DFT results

Li₃InO₃ (P3̄1m, no. 162); r2SCAN+rVV10; heat of formation -1.93 eV atom⁻¹
CsRbAl2Cl6 (F-43m); r2SCAN meta-GGA; calculated direct band gap 2.809 eV
InP:Mg (N_Mg = 10^15.4 cm⁻³, T_growth = 850 °C, anion share = 0.7); VASP (PBEsol with hybrid band edges); log₁₀(p/cm⁻³) 15.30; decimal logarithm of the compensation charge density in cm⁻³ 14.73; supersaturation (μ − μ_sat) -0.917 eV
Ti₂NbCN₂ (I4/mmm, no. 139); DFT (PBEsol); ρ(300 K) 17.5 μΩ-cm
Lu₃GaO₆ (Cmc2₁, no. 36); DFT (PBE); average volume per atom 12.9 Å3/atom
Mn₂TeO₆ (P2₁/c, no. 14), double counting: following, kelvin: 600; PBEsol+DMFT at 600 K, paramagnetic; Eg (DMFT, paramagnetic) 1.1 eV; maximum persistent local magnetic moment along one axis in the paramagnetic state (DMFT) 3.9 Bohr magnetons; maximum instantaneous local moment along a single axis (DMFT) 3.97 Bohr magnetons
Mg₂NiAgSb₂ (P4̄m2, no. 115); DFT (PBEsol); average volume per atom 20.2 Å3/atom
Pd2TeCl2 (Ibam); HSE06 hybrid DFT; calculated smallest direct gap 1.19 eV
Ir₂Pt₅B (P6̄m2, no. 187); r2SCAN meta-GGA; ρ_calc 20.31 g/cc; cohesive energy 6.17 eV atom⁻¹; Fermi-level density of states 1.26 per eV per atom
zinc-blende ZnS (F-43m), +1% uniaxial strain along [111]; DFT (PBE); calculated band gap Eg 2.18 eV; vs measured: unstrained ZnS (zincblende, F-43m): band gap = 3.54 eV (300 K, direct)
double perovskite LiBa₂ReO₆, spin-paired calculation; r2SCAN meta-GGA; heat of formation -2.59 eV atom⁻¹
Fe₇P (Im3̄m, no. 229), transition: Curie; PBE linear response, mean field; MFA Curie temperature from linear-response Jij 985 K
rutile RhO₂; MACE-MPA-0 (machine-learned potential) (remark: without LO-TO splitting); highest phonon wavenumber at q = 0 (without LO–TO splitting) 615 1/cm
ErMg3 (Fm-3m); DFT (PBEsol); PBEsol orientation-averaged coefficient of linear thermal expansion α at room temperature in the full quasiharmonic approximation 20.5 ppm/K; magnitude ratio of negative to positive mode contributions to the CTE at room temperature (PBEsol) 0.0 %; isentropic temperature-pressure coefficient (PBEsol, 300 K) 10.1 K/GPa
PbHgO (P4/nmm, no. 129); r2SCAN+rVV10; net spin moment 0.00 μB/atom
Li₂MgI₄ (I4̄, no. 82), start: r²SCAN; G0W0 from r2SCAN; smallest direct energy gap from single-shot GW with r²SCAN orbitals and eigenvalues 6.30 eV; energy difference between the lowest direct and fundamental quasiparticle gaps (G₀W₀, r²SCAN starting point) 0.00 eV